Simulation summary

Crystal  Space group  System  Method  Remark  Result
Pt2CoAl  I4/mmm, no. 139  -  r²SCAN with spin–orbit coupling  -  net spin magnetization 0.46 T
AlPO4  Cmmm  -  DFT-PBEsol  without LO-TO splitting  top zone-centre optical mode 906 cm^-1
MgRhPdZn  F-43m  -  DFT (r2SCAN)  -  formation enthalpy -0.6 eV/atom
LaMg2MnN4  Pmn2_1, no. 31  -  DFT (r2SCAN)  without LO-TO splitting  top zone-centre optical mode 783 cm^-1
Fe7Al  P4/mmm  -  DFT (r2SCAN)  -  formation enthalpy -0.1 eV/atom
C2H7O8P2Yb  P-1, no. 2  -  hybrid DFT (HSE06)  -  theoretical minimum vertical gap between the valence and conduction bands 4.18 eV
K2AuCl4  P4/mmm  -  r²SCAN+rVV10  -  formation enthalpy -1.5 eV/atom
Sc4Ni5Al  P4/mmm, no. 123  -  DFT (r2SCAN)  -  L* 69; colour parameter a* 3; CIELAB b* 1; C*_ab 4
HfNbRh6  P-6m2, no. 187  -  DFT (r2SCAN)  -  average imaginary part of the interband relative permittivity (800–2500 nm) 37
Ba2EuNbO6  C2/c, no. 15  -  r²SCAN and HSE06  -  highest polar LO phonon frequency 754 cm^-1
Sn2Te3  P-1, no. 2  -  r²SCAN+rVV10  -  bulk modulus K 17 GPa
cubic Y2O3  Ia-3  Ca on Y's site next to Zr on Y's site  hybrid DFT (HSE06)  -  transition level ε(0/+) measured from the VBM 0.40 eV; transition level ε(0/+) measured down from the CBM 5.26 eV; transition level ε(-/0) measured from the VBM 5.42 eV; transition level ε(-/0) measured down from the CBM 0.24 eV; transition level ε(2-/-) measured from the VBM 5.57 eV; transition level ε(2-/-) measured down from the CBM 0.09 eV
V2SiC  P6_3/mmc, no. 194  -  DFT (r2SCAN)  -  resistivity–mean free path product along the worst axis 16.9 ×10⁻¹⁶ Ω m²
LuAlO3  Pnma, no. 62  Li_i defect  r²SCAN, against HSE06's band edges  -  donor ionization energy 1.12 eV; min(E_T − E_V, E_C − E_T) for the deepest defect level 1.12 eV
AgCuCdSiTe4  I-4  -  DFT (r2SCAN)  -  density ρ 5.75 g/cm³; E_hull (compound itself excluded from the hull) 10 meV/atom; crystal binding energy relative to isolated atoms 2.92 eV/atom
CoSc7Br12  R-3, no. 148  -  r²SCAN+rVV10 shifted to the HSE06 gap  -  refractive index at 589 nm (E ⊥ c) 2.15; refractive index at 589 nm for light polarized along c 2.19
Ag2RhV2Se6  P-1, no. 2  -  DFT (r2SCAN)  -  principal EFG component V_zz at the Ag site -18.3 ×10²¹ V/m²; (V_xx − V_yy)/V_zz at the Ag site 0.01; principal EFG component V_zz at the Rh site -6.99 ×10²¹ V/m²; (V_xx − V_yy)/V_zz at the Rh site 0.72; principal EFG component V_zz at the V site 3.50 ×10²¹ V/m²; (V_xx − V_yy)/V_zz at the V site 0.26
Ti2GaSi3  Amm2, no. 38  (010)-oriented surface, 5.3 Å thick film  rMS-RPBEl  -  work function 4.2 eV
2H-MoS2  P6_3/mmc, no. 194  (H_i + O_S) complex  hybrid DFT (HSE06)  -  E_b (isolated defects minus complex) for O_S⁰ + H_i⁺ ⇌ (O_S-H_i)⁺ 0.96 eV; E_b (isolated defects minus complex) for O_S⁰ + H_i⁰ ⇌ (O_S-H_i)⁰ 0.90 eV
RbBaNbS4  P2_1/m, no. 11  -  r²SCAN+rVV10  -  C11 31.3 GPa; C12 10.1 GPa; C13 15.6 GPa; C22 42.1 GPa; C23 8.9 GPa; C33 30.5 GPa
LiBi  P4/mmm, no. 123  (110)-oriented surface, 21.3 Å thick film  optB86b-vdW  doubtful: it includes the strain energy of another functional's geometry  E_surf 0.5 J/m2
Cd3In2Te6  C2, no. 5  -  r²SCAN+rVV10  -  ⟨V_Bader⟩(Cd) 24.5 Å^3; ⟨V_Bader⟩(In) 24.6 Å^3; ⟨V_Bader⟩(Te) 43.6 Å^3
Hf3CoNi2  P4/mmm, no. 123  -  DFT (r2SCAN)  -  average Hf Bader charge 1.38 e; average Co Bader charge -1.33 e; average Ni Bader charge -1.41 e
Pb4Ho3InO14  R-3m  -  DFT (r2SCAN)  -  formation enthalpy -2.0 eV/atom